Crystal	Symmetry	Case	Functional	Remark	Result
MgPt(BO3)2	R-3	-	r²SCAN	-	mean Bader basin volume V_Bader of Mg 4.7 Å^3; mean Bader basin volume V_Bader of Pt 12.0 Å^3; mean Bader basin volume V_Bader of B 1.5 Å^3; mean Bader basin volume V_Bader of O 12.1 Å^3
ordered MgSnAs₀.₅P₁.₅(111̄) slab	No. 5	MgSnP₂ termination above MgSnAsP, from the bulk band edges	r²SCAN+rVV10	-	E_vac − E_VBM 5.44 eV
Sr-Pt-Bi compound SrPt₄Bi	No. 216	-	r²SCAN	-	N(EF) including spin-orbit coupling 0.57 per eV per atom
Ti-Cr-Ni-Al compound TiCrNiAl	No. 216	+2.4% [001] uniaxial strain	AM05	-	N(E) within ~0.2 eV of EF 1.471 states/eV per atom; mean Fermi speed 1.242 10⁵ m/s; spin polarization near EF -74.92 %; maximum local spin moment 1.048 μ_B; strain energy 1.906 meV per atom; applied uniaxial stress (σ > 0 for tension) 1.878 GPa
potassium actinium cadmium oxide K₃Ac₂CdO₆	No. 12	-	r²SCAN	-	calculated E_CBM − E_VBM in the gapped spin channel 3.28 eV
PH₂F₃	No. 63	pressurized to 2 GPa	HSE06+D3	-	cell parameter a 5.537 angstrom; lattice parameter c 5.971 angstrom; volumetric mass density 2.393 g/cm3; avg. NN distance rNN 1.494 angstrom; minimum first-shell distance around H 1.377 angstrom; longest H–X distance (X = first-shell neighbor) 1.377 angstrom
calcium tantalum oxide Ca₄Ta₂O₉	No. 176	-	r²SCAN	-	shortest Ta–O bond length 1.88 angstrom; shortest Ca–O bond length 2.28 angstrom
HfAg₂GeO₅	No. 33	-	r²SCAN+rVV10	-	mean atomic volume 13.7 Å3/atom
gallium nitride GaN	-	migration of the Ag interstitial, q=+1	RPA+ on r²SCAN's orbitals	this method missed its lab check	diffusion barrier in the (0 0 1) plane 0.26 eV
tin sulfide Sn₄S₅	No. 12	(100) face	r²SCAN	-	E_surf 0.07 J m-2
SiSe₂	No. 115	nanosheet, 2-layer slab	LDA	-	surface electron affinity 3.66 eV
Ca-Ag-In compound CaAg₂In	No. 194	-	r²SCAN	-	Vzz at the In nucleus 16.9 ×10²¹ V/m²; electric field gradient asymmetry η at the indium nucleus 0.00; size of the In NMR quadrupolar coupling CQ 316 MHz; highest ν_NQR(In) 52.6 MHz
Nb₁₀Ge₆N	No. 162	-	r²SCAN	-	L* 79; CIE 1976 a* coordinate 1; b* coordinate in CIELAB colour space 6; CIE 1976 a,b chroma 6
InAsS₃	-	Ti substituting for As in a sheet, site fraction 1/4	r²SCAN	doubtful	electron affinity 5.31 eV
HfZn5	Cmmm	-	r²SCAN	-	free-carrier plasma energy without interband screening 5.84 eV; minimum principal-axis bare plasma energy ħω_p,min 5.47 eV; first (lowest) plasmon energy 14.01 eV; negative of the ratio of the real to the imaginary part of the permittivity at 633 nm 0.20; solar absorptance of an opaque sample 39 %; visible transmittance T_vis at a film thickness of 10 nm 26 %
amorphous Co₀.₅₅Fe₀.₃₅B₀.₁ alloy	-	-	r²SCAN	a learned potential made the glass	constant-volume specific heat (harmonic approximation, 100 K) 0.233 kJ/(kg K); constant-volume specific heat (harmonic approximation, 150 K) 0.322 kJ/(kg K); constant-volume specific heat (harmonic approximation, 200 K) 0.371 kJ/(kg K); constant-volume specific heat (harmonic approximation, 250 K) 0.400 kJ/(kg K); constant-volume specific heat (harmonic approximation, 300 K) 0.419 kJ/(kg K); constant-volume specific heat (harmonic approximation, 400 K) 0.440 kJ/(kg K)